HSE06 run on Sr2YMnS5 (Cmc21) finished: calculated least direct gap = 0.94 eV
r2SCAN+rVV10 with HSE06 band edges run on Sb2Se3 (C2/m), arsenic replacing selenium (As_Se), Wyckoff position 4i (0.47, 0, 0.71), at the chemical potential limit that most favours the defect finished: formation energy with Fermi level at valence band top (charge +1) = 0.90 eV, formation energy with Fermi level at valence band top (charge 0) = 0.84 eV, formation energy with Fermi level at valence band top (charge -1) = 0.84 eV
r²SCAN run on Mg6NiIn2 (P-62m) finished: volume = 20.6 Å³/atom
r²SCAN run on Mg2CdHgSe4 (I-42m) finished: mean electronic relative permittivity = 5.866, long-wavelength refractive index (mean over directions) = 2.422
r²SCAN run on TaNbVRu (P4mm) finished: volume = 15.6 Å³/atom
r2SCAN+rVV10 run on V6Si5(010) (Ibam)/NaCl(100) (Fm-3m) (remark: this method failed a lab check: work of separation) finished: work of separation = 0.54 J/m²
r2SCAN with HSE06 band edges run on wurtzite AlN (P6_3mc), vacancy on the aluminum sublattice (V_Al) finished: zero phonon line (electron capture at charge -2) = 2.41 eV, mean phonon energy (electron capture at charge -2) = 79 meV, emission peak if radiative (electron capture at charge -2) = 1.75 eV
r²SCAN run on NiIrCuGe (F-43m) finished: states at Fermi level with spin-orbit coupling = 0.51 per eV per atom
r²SCAN run on Ta2InSe2S2 (Imm2) finished: calculated band gap = 0.00 eV
r2SCAN+U run on Cs3CrF6 (C2/m) finished: net magnetic moment = 0.30 μB/atom
r2SCAN with HSE06 band edges run on YSc5N6 (C2/m), magnesium replacing scandium (Mg_Sc), Wyckoff position 4g (0, 0.33, 0) finished: transition level above valence band (0/-1) = 0.00 eV, transition level below conduction band (0/-1) = 0.95 eV
r2SCAN+rVV10 run on C16H13N3O4 (P-1) finished: electron density of states mass = 13 m_e, effective density of conduction states at 300 K = 1.1e+21 per cm³, distance to the next conduction band = 0.02 eV, hole mass = 6.9 m_e, hole density of states mass = 7.0 m_e, effective density of valence states at 300 K = 4.6e+20 per cm³
r²SCAN run on La2MgNi4Ge3 (P-4m2) finished: states at the Fermi level per eV per atom of its element (La 5d) = 0.59, states at the Fermi level per eV per atom of its element (La 4f) = 0.073, states at the Fermi level per eV per atom of its element (Ni 3d) = 0.59, states at the Fermi level per eV per atom of its element (Ge 4s) = 0.032, states at the Fermi level per eV per atom of its element (Ge 4p) = 0.43
r2SCAN + spin-orbit coupling run on TiMnCo2Ir2Ga2 (P-4m2) finished: spin magnetisation = 0.57 T
GGA-PBEsol run on Mo6IrCu (Pm-3) finished: lowest optical phonon at the zone centre (negative if imaginary) = 84.86 cm⁻¹
r²SCAN run on Ti2MnGe2 (P4/mbm) finished: shear modulus = 84.9 GPa, Young's modulus = 207 GPa, Poisson ratio = 0.22, density = 6.31 g/cm³, hydrostatic bulk modulus = 122 GPa, universal anisotropy index = 0.36
GGA-PBEsol run on Mn6Al2BC (R-3m) finished: volume = 11.0 Å³/atom
r2SCANh run on La3FeO6 (Cmc21) finished: calculated band gap = 3.89 eV
r2SCAN with HSE06 band edges run on ZrP2S6 (P42/m), Cl on S's site, site 8k at 0.21 0.31 0.18, in the growth that favours it most finished: formation energy with Fermi level at valence band top (charge +1) = -0.25 eV, formation energy with Fermi level at valence band top (charge -1) = 3.07 eV
r2SCAN + spin-orbit coupling run on C7H8Br2Pd (Pnma) finished: r2SCAN gap with the coupling = 2.11 eV
r2SCAN+rVV10 run on SrLa2Te4 (Cmcm) finished: mean Bader charge (Sr) = 1.52 e, mean Bader charge (La) = 1.75 e, mean Bader charge (Te) = -1.25 e
r2SCAN+rVV10 run on AsSb (Fm-3m) finished: energy relative to the C2/m structure = 47.42 meV/atom
r2SCAN+rVV10 run on C12H12F5NO4Ti (P-1) finished: volume = 9.2 Å³/atom
r2SCAN+rVV10 run on In(101) (I4/mmm)/NbSe2(0001) (P6_3/mmc) finished: work of separation = 0.940 J/m², shortest distance across = 2.80 Å, contact potential = -1.80 eV